According to PBE+D3, AsIn2P [P-4m2] has a unit cell volume of 111.3 Å³ and a number of formula units Z of 1. According to HSE06+D3, tetradymite (Bi14S8Te13) has a unit cell volume (hexagonal axes) of 3107 Å³ and a number of formula units Z of 3. At the r2SCAN level, α-Fe2O3 shows a unit cell volume (hexagonal axes) of 298.2 Å³ and a number of formula units Z of 6. At the r2SCAN level, Ca2O2S2Ti [I4/mmm] shows a unit cell volume (14 atoms) of 224.3 Å³ and a volume per atom of 16.02 Å³. According to r2SCAN, Th3P4 [I-43d] has a unit cell volume (28 atoms) of 652.7 Å³ and a volume per atom of 23.31 Å³. At the r2SCAN level, Sr2Ca3Lu4O11 [C2/m] shows a unit cell volume of 563.2 Å³, a number of formula units Z of 2 and a volume per atom of 14.08 Å³. At the LDA level, Ba3Sr [Pm-3m] shows a unit cell volume of 210.7 Å³ and a number of formula units Z of 1. At the r2SCAN level, monoclinic As2Co shows a unit cell volume (Z = 4) of 183.7 Å³. According to PET-MAD-S 1.6 (machine-learned potential), F6LiSrZn [P312] has a unit cell volume of 120.3 Å³ and a number of atoms in the cell of 9. At the PET-OMAD-S (machine-learned potential) level, O3SrZr [R3m] shows a unit cell volume (hexagonal axes, 15 atoms) of 212.0 Å³ and a volume per atom of 14.13 Å³. At the r2SCAN level, Ag3Ba [Pnma] shows a unit cell volume (16 atoms) of 407.2 Å³. At the rSCAN level, Cr2P4TaW [Amm2] shows a unit cell volume (16 atoms) of 218.3 Å³. According to HSE06, NbO4Sc [I4_1/a] has a unit cell volume of 566.4 Å³, a number of formula units Z of 8 and a volume per atom of 11.80 Å³. According to r2SCAN, EuGa2Se4 [Fddd] has a unit cell volume (224 atoms) of 5918 Å³ and a volume per atom of 26.42 Å³. According to r2SCAN+D4, LuTe3 [P2_1/m] has a unit cell volume of 805.2 Å³, a number of formula units Z of 6 and a volume per atom of 33.55 Å³. At the r2SCAN+U+rVV10 level, I4MnSr [C2/m] shows a unit cell volume of 475.9 Å³ and a number of formula units Z of 2. At the r2SCAN level, Ca2O6Os [P4_2/mnm] shows a unit cell volume (18 atoms) of 247.1 Å³ and a volume per atom of 13.73 Å³. At the PBEsol level, BaCo2F6 [P-31m] shows a unit cell volume (9 atoms) of 137.4 Å³ and a volume per atom of 15.26 Å³. According to HSE06, Li2MgSiTe4 [Pmn2_1] has a unit cell volume of 487.7 Å³, a number of formula units Z of 2 and a volume per atom of 30.48 Å³. At the PET-OMat-S (machine-learned potential) level, HfNbN2 [P-6m2] shows a unit cell volume (4 atoms) of 45.02 Å³. According to r2SCAN, Au2Ge5Se2Te6 [P-3m1] has a unit cell volume of 383.4 Å³, a number of atoms in the cell of 15 and a volume per atom of 25.56 Å³. According to PBEsol, CsRbCd2Sb2 [C2/m] has a unit cell volume of 453.2 Å³ and a number of formula units Z of 2. At the PBEsol level, Al2InN6Y3 [P3m1] shows a unit cell volume of 178.9 Å³, a number of atoms in the cell of 12 and a volume per atom of 14.91 Å³. According to r2SCAN, CoCu3Mo4Nb4Ti4 [P-43m] has a unit cell volume of 246.7 Å³ and a number of atoms in the cell of 16. According to PBEsol, jamesonite (FePb4S14Sb6) has a unit cell volume of 1128 Å³ and a number of formula units Z of 2. At the PBEsol level, BiO6Sr2Ta [P2_1/c] shows a unit cell volume (20 atoms) of 294.5 Å³. According to MS-B86bl, LiAg3TiSe4 [P-43m] has a unit cell volume of 231.2 Å³ and a number of atoms in the cell of 9. At the LDA level, B2 GaIr shows a unit cell volume (2 atoms) of 27.16 Å³. At the PBEsol level, As2Ta [P-1] shows a unit cell volume of 105.8 Å³ and a number of formula units Z of 2. According to WC, B2 PtTi has a unit cell volume of 31.15 Å³ and a number of formula units Z of 1. At the r2SCAN+D4 level, Ga7P6Sb [R3m] shows a unit cell volume (hexagonal axes) of 886.7 Å³, a number of formula units Z of 3 and a volume per atom of 21.11 Å³. At the HSE06 level, SrPbW2O8 [I-4] shows a unit cell volume (24 atoms) of 362.3 Å³ and a volume per atom of 15.10 Å³.